Computed values

Calculations on CoLi₂F₄ (C2/m, no. 12) with r²SCAN+U yield a volumetric mass density of 3.37 g cm⁻³ and an energy relative to competing phases of 33 meV/atom. With PBEsol, we obtain for the (001) surface of beta-PtI2 (P21/c) (10.0 Å film) a surface electron affinity χ of 5.2 eV. With PBEsol, we obtain for Cu₂InSb (P6̄m2, no. 187) a ρ0λ averaged over transport directions of 11.27 10⁻¹⁶ Ω m², a basal-plane resistivity scaling figure of merit (ρ0λ) of 10.07 10⁻¹⁶ Ω m², a c-axis resistivity–mean free path product of 14.80 10⁻¹⁶ Ω m², an isotropic Poisson ratio (VRH) of 0.322, a polycrystalline P-wave velocity of 4.139 km s⁻¹ and a shear sound speed (polycrystalline) of 2.120 km s⁻¹. Calculations on ordered In₀.₆Ga₀.₄As₀.₄Sb₀.₆ (R3m, no. 160) with HSE06 yield a calculated band gap of 0.0 eV. Calculations on m-ZrO₂ with PET-OMAD-S (machine-learned potential) yield a Hill shear modulus of 83.12 GPa, a Hill Young's modulus EH of 212.0 GPa, an isotropic Poisson ratio (VRH) of 0.276, a polycrystalline P-wave velocity of 6.758 km s⁻¹, a shear sound speed (polycrystalline) of 3.762 km s⁻¹ and a Debye temperature ΘD from the average sound velocity of 550.8 K. Experiment gives it a shear modulus of 97 GPa (monoclinic, polycrystal, extrapolated to zero porosity), a Young's modulus of 241 GPa (monoclinic) and a Poisson's ratio of 0.3 (monoclinic, ceramic). Experiment gives ZrO2 (phase not stated) a longitudinal speed of sound of 7020 m/s (ceramic, sample density 5.70 g/cm3) and a transverse speed of sound of 3660 m/s (ceramic, sample density 5.70 g/cm3). Calculations on OsNiLuSi₂ (I4̄m2, no. 119) with r²SCAN yield an enthalpy of formation of -0.8 eV/atom. With LDA+U, we obtain for TiLiO₂ (P3̄m1, no. 164) a calculated band gap of 0.0 eV. Calculations on a two-dimensional structure of SnTiSe₄ (C2/m, no. 12) (1 ML) with PBE+D3(BJ) yield a cleavage energy Ecl of 0.4 J/m2. Calculations on a two-dimensional structure of GaTlSSe (P3m1, no. 156) (2 monolayers) with LDA yield a cleavage energy Ecl of 0.2 J/m2. With PBEsol, we obtain for B₃PN₂ (Imm2, no. 44) an enthalpy of formation of -0.6 eV/atom. With HSE06, we obtain for CrAlN₂ (R3̄m, no. 166) a calculated min. direct gap of 3.76 eV. Calculations on zinc-blende CdS (F-43m) with PBEsol yield a calculated band gap of 1.0 eV. Experiment gives it a band gap of 2.48 eV (cubic). Calculations on ordered Sc₀.₈Al₀.₂N (C2/m, no. 12) (+2% biaxial strain parallel to (010)) with PBE yield an E(ε) − E(0) of 11.93 meV/atom and an average in-plane normal stress (+ tensile, − compressive) of 8.654 GPa. Calculations on LiBC (P6₃/mmc, no. 194) (+0.5% [11̄00] uniaxial strain) with PBEsol yield a Hill shear modulus of 135.3 GPa, a Hill Young's modulus EH of 313.8 GPa, an E(ε) − E(0) of 0.338 meV/atom, a uniaxial stress σ (positive in tension) of 3.168 GPa and an isotropic Poisson ratio (VRH) of 0.160. With r²SCAN, we obtain for WMo2B2 (Cmmm) a volumetric mass density of 11.55 g cm⁻³, an energy relative to competing phases of 52 meV/atom, a crystal binding energy relative to isolated atoms of 6.69 eV/atom and an electronic density of states at the Fermi level N(EF) of 0.45 per eV per atom. Calculations on Ga2AlP2Sb (I-4m2) with GW (G0W0@PBEsol) yield a calculated Eg (direct) of 1.182 eV.